Computed values

formula, space group, method, result
Zr4CoGe3, Pm, DFT-r2SCAN, cell volume (8 atoms) 147.5 Å³
Hf7TiMo2Ir6, C2, DFT-PBEsol, cell volume (32 atoms) 534.9 Å³